Computed values

- ZnY3Ge3 [C2/m]: r2SCAN calculated band-gap energy 0.00 eV
- Cu4Sr2GeSb3 [P-4m2]: r2SCAN average QTAIM atomic volume of Sr 19.0 Å^3, average QTAIM atomic volume of Cu 16.4 Å^3, average QTAIM atomic volume of Ge 22.6 Å^3, average QTAIM atomic volume of Sb 29.1 Å^3
- Mg2GaCr3S8 [R-3m]: r2SCAN shortest Cr–S distance 2.42 Å, shortest Mg–S distance 2.42 Å, shortest Ga–S distance 2.46 Å
- Ga6Mn5 [Immm]: HSE06 (remark: doubtful: it relaxed to a cell whose proportions differ from the given one's by over 8%) calculated band-gap energy 0.00 eV
- Pd2Ti3 [P4/mmm]: r2SCAN net spin moment 0.10 μ_B/atom
- GaV [Cmcm]: LDA DOS within ~0.2 eV of E_F 0.596 states/eV per atom, mean Fermi velocity ⟨v_F⟩ 2.859 10⁵ m/s
- HfAsTe [Immm], temperature: 300: HSE06 proportion of heat-carrying phonon scattering due to 4-phonon interactions at 300 K (Peierls-Boltzmann equation, HSE06 hybrid functional) 5.9 %, phonon MFP at 50% of cumulative κ_L at 300 K from the HSE06 Boltzmann transport equation 44.3 nm
- ordered TiGe1.5Si0.5 [Pmma]: r2SCAN intraband plasma frequency Ω_p 3.0 eV, Fermi-surface rms of the electron group velocity 0.46 ×10⁶ m/s, total density of states at E_F (spin up + spin down) 0.25 per eV per atom, electron–phonon coupling constant λ 0.19, electron–phonon transport coupling constant λ_tr 0.20, energy below which phonons contribute 50% of the transport coupling constant λ_tr 30 meV